{"compound": "monoclinic V2FeCaBa2F14", "space_group": "C2/c", "method": "r²SCAN+U", "closest V–F contact distance [angstrom]": 1.90, "closest Fe–F contact distance [angstrom]": 1.97, "closest Ca–F contact distance [angstrom]": 2.24, "closest Ba–F contact distance [angstrom]": 2.66}
{"compound": "tetragonal SrNa2SiO4", "space_group": "I-42m", "method": "PBEsol+D3", "E_form [eV per atom]": -2.62}
{"compound": "tetragonal Sn2GaMg", "space_group": "P4/mmm", "method": "DFT (r2SCAN)", "ω_p [eV]": 9.34, "Fermi-surface rms average of v_F [×10⁵ m/s]": 14.0, "ρ_0λ product [×10⁻¹⁶ Ω m²]": 8.22, "smallest intraband plasma frequency [eV]": 8.47, "maximum plasma frequency [eV]": 9.75, "ρλ along the most favorable axis [×10⁻¹⁶ Ω m²]": 7.69}
{"compound": "tetragonal Al2Co3Mo", "space_group": "P4/mmm", "system": "(110) surface, slab thickness = 5.8 Å", "method": "MACE-MPA-0 (machine-learned potential)", "specific surface energy [J/m^2]": 2.26}
{"compound": "RuN2", "space_group": "Pnnm", "method": "r²SCAN+DMFT at 600 K with a fixed double counting", "magnetic-ion contribution to the states at the poorer edge of the DMFT gap (0 if there is no gap or a wide band sets it) [%]": 0.00}
{"compound": "tetragonal InPd7", "space_group": "I4/mmm", "system": "+3% uniaxial deformation along [100]", "method": "DFT (r2SCAN)", "frequency of the lowest Γ-point optical mode (negative values denote imaginary frequencies) [cm^-1]": 88.50}
{"compound": "orthorhombic Sr3P4", "space_group": "Fdd2", "system": "V_P, 16b lattice site, (x, y, z) = (0.09, 0.17, 0.99), growth limit where this defect forms most easily", "method": "r²SCAN+rVV10 with HSE06 band edges", "remark": "further charges may be stable", "defect formation energy at the valence band maximum (q = +2) [eV]": 0.44, "defect formation energy at the valence band maximum (q = +1) [eV]": 0.16}
{"compound": "tetragonal Al4RhLaSi2", "space_group": "P4/mmm", "method": "hybrid DFT (HSE06)", "V/N [Å³/atom]": 18.0}
{"compound": "Y3RuO7", "space_group": "C2221", "method": "r²SCAN and HSE06", "position of the strongest infrared absorption band [cm^-1]": 395, "intensity of the strongest IR band [km/mol]": 1976, "summed IR intensity ΣI_IR [km/mol]": 13939, "highest polar LO phonon frequency [cm^-1]": 779}
{"compound": "monoclinic Cu3PrCePb2Sr2O10", "space_group": "Cm", "method": "r²SCAN+U", "remark": "4f moments left out", "max. atomic moment [Bohr magnetons]": 0.60, "volume magnetization μ_0M [T]": 0.00, "magnetic energy difference ΔE = E_other − E_FM (lowest-energy other order) [meV per magnetic atom]": -163}
{"compound": "cubic CuPdHfY", "space_group": "F-43m", "method": "hybrid DFT (HSE06)", "remark": "without LO-TO splitting", "top zone-centre optical mode [cm^-1]": 172}
{"compound": "Au", "space_group": "Fm-3m", "system": "Si substituting for Au, 1 in 27", "method": "DFT (r2SCAN)", "DOS within ~0.4 eV of E_F [states/eV per atom]": 0.304}
{"compound": "triclinic Fe2LiI2Br6", "space_group": "P-1", "method": "r²SCAN+U+rVV10", "closest Fe–Br contact distance [angstrom]": 2.33, "closest Fe–I contact distance [angstrom]": 2.62, "closest Li–Br contact distance [angstrom]": 2.68}
{"compound": "CrTeSe4", "space_group": "C2/m", "method": "r²SCAN+rVV10", "calculated VBM–CBM gap [eV]": 0.00}
{"compound": "orthorhombic Y2BaS4", "space_group": "Pnma", "system": "electron transport", "method": "HSE06+SOC", "Seebeck coefficient at 900 K and a carrier concentration of 1e+18 cm⁻³ [μV/K]": -566, "Seebeck coefficient at 900 K and a carrier concentration of 1e+19 cm⁻³ [μV/K]": -368, "Seebeck coefficient at 900 K and a carrier concentration of 1e+20 cm⁻³ [μV/K]": -180}
{"compound": "tetragonal AlLuO3", "space_group": "I4/mcm", "measured": "AlLuO3 (Pnma): refractive index 1.94 (298 K, Ce-activated)", "method": "hybrid DFT (HSE06)", "optical permittivity ε_opt": 3.85, "n": 1.96, "optical anisotropy Δn": 0.084, "sub-gap reflectivity R": 0.105, "electronic dipole polarizability [Å³ per formula unit]": 5.70}
{"compound": "monoclinic Bi2Y4PSe", "space_group": "P2/m", "method": "r²SCAN+rVV10", "(ρλ)_max (worst transport axis) [×10⁻¹⁶ Ω m²]": 30.6}
{"compound": "cubic ZrSr2GeO6", "space_group": "Fm-3m", "system": "hole transport", "method": "HSE06+SOC", "Seebeck coefficient at 600 K and a carrier concentration of 1e+18 cm⁻³ [μV/K]": 799, "Seebeck coefficient at 600 K and a carrier concentration of 1e+19 cm⁻³ [μV/K]": 601, "Seebeck coefficient at 600 K and a carrier concentration of 1e+20 cm⁻³ [μV/K]": 403, "Seebeck coefficient at 600 K and a carrier concentration of 1e+21 cm⁻³ [μV/K]": 210}
{"compound": "orthorhombic C12H16Cu2N8", "space_group": "Fdd2", "method": "r²SCAN+rVV10", "energy offset between the first and second valence bands [eV]": 0.00}
{"compound": "TiSnO3", "space_group": "P21/m", "system": "(100) surface, ending in Sn over O, from the bulk band edges", "method": "hybrid DFT (HSE06)", "conduction band minimum below the vacuum level [eV]": 2.49}
{"compound": "orthorhombic NiCu2O3", "space_group": "Pmmn", "method": "r²SCAN+U", "electron effective mass along [100] [m0]": 1.5, "effective electron mass in the b direction [m0]": 5.5, "effective electron mass in the c direction [m0]": 15}
{"compound": "rhombohedral PtCo3Zr2", "space_group": "R-3m", "method": "r²SCAN+SOC", "magnetic anisotropy constant K [MJ/m³]": 2.32, "MAE [meV per magnetic atom]": 0.44, "anisotropy field B_a [T]": 13, "κ (magnetic hardness)": 3.77, "upper bound on (BH)_max [kJ/m³]": 41, "total spin magnetisation (μ₀M_spin) [T]": 0.45}
{"compound": "Ba2YCu4O8", "space_group": "Cmmm", "measured": "density 6.1 g/cm³", "method": "DFT (r2SCAN)", "crystal density [g/cm^3]": 6.15, "decomposition energy (negative if stable) [meV/atom]": -9, "cohesive energy [eV per atom]": 5.00, "DOS(E_F) [per eV per atom]": 0.15}
{"compound": "NiCu6Ga", "space_group": "I4/mmm", "method": "DFT (r2SCAN)", "V/N [Å³/atom]": 11.6}